Crystal & Symmetry & System & Theory & Result \\
\hline
GaAlS3 & Cc, No. 9 & temperature: 300 & r²SCAN & phonon thermal conductivity along the c axis at 300 K from r2SCAN Boltzmann transport calculations 12.55 W/(m K) \\
Bi3(Se2O5)(SeO3)3F & P2_1, No. 4 & - & r2SCAN shifted to the HSE06 gap & static refractive index n(0) 1.97; ε_inf 3.90; refractive index n (λ = 589 nm) 2.03; optical birefringence (λ → ∞) 0.038; birefringence at 589 nm 0.042; Abbe's number 27 \\
FePtAl & Cmcm & - & r²SCAN & real part ε1 of the complex permittivity for 633 nm light -7.0; imaginary permittivity ε″ at 633 nm 18 \\
Ba2SiO2S2 & P21/m & - & r²SCAN & square root of the a-axis mean-square displacement of Ba at 298 K 0.103 angstrom; root mean square displacement (RMSD) of Ba along the crystallographic b axis at 298 K 0.098 angstrom; rms thermal displacement of Ba atoms parallel to c at 298 K 0.100 angstrom; square root of the a-axis mean-square displacement of Si at 298 K 0.085 angstrom; root mean square displacement (RMSD) of Si along the crystallographic b axis at 298 K 0.087 angstrom; rms thermal displacement of Si atoms parallel to c at 298 K 0.092 angstrom \\
Hg2GeTe4 & I-4 & - & r2SCAN+rVV10 & volume 33 A^3/atom \\
SrCa2WO6 & R-3, No. 148 & - & r2SCAN + SOC & spin-orbit-induced spin splitting in the valence band 0.00 meV; valence-band spin-splitting strength αv 0.00 eV Å; spin-orbit split-off energy of the conduction band 0.47 eV; CB spin splitting 0.00 meV; conduction band spin splitting parameter αc 0.00 eV Å \\
Ni2SbTe & P-6m2, No. 187 & - & r²SCAN & absolute ratio of negative- to positive-Grüneisen mode contributions to thermal expansion at 300 K, calculated with r²SCAN 0.00 %; orientationally averaged coefficient of linear thermal expansion αL at 300 K from fully quasiharmonic r²SCAN calculations 15.9 ppm/K \\
ordered RhGa0.5Al0.5 & Fm-3m, No. 225 & - & r²SCAN & real part ε1 of the complex permittivity for 633 nm light 2.0; imaginary permittivity ε″ at 633 nm 14 \\